Simulation summary

[r2SCAN meta-GGA] NdIrGe in Pnma: unit cell volume = 239.0 Å³, number of atoms in the cell = 12
[PET-MAD-S 1.6 (machine-learned potential)] half-Heusler LiZnN: unit cell volume (12 atoms) = 115.6 Å³
[GGA-PBE] CuPt-ordered GaP0.5As0.5: unit cell volume (hexagonal axes) = 267.0 Å³, number of atoms in the cell = 12
[PW91] rocksalt PbSe in Fm-3m: unit cell volume (Z = 4) = 238.8 Å³
[RPBE] tetragonal BaCu3Ga4 in P4/mmm: unit cell volume = 162.6 Å³, number of atoms in the cell = 8, volume per atom = 20.32 Å³
[MACE-MPA-0 (machine-learned potential)] tetragonal BiSi2NbO8 in I-4m2: unit cell volume = 288.1 Å³, number of formula units Z = 2
[BEEF-vdW] orthorhombic BaCuGe3 in Fmm2: unit cell volume = 442.9 Å³, number of formula units Z = 4, volume per atom = 22.14 Å³
[GGA-PBE] monoclinic Co3Ni5Ge5Si3 in Pm: unit cell volume (Z = 1) = 207.5 Å³, volume per atom = 12.97 Å³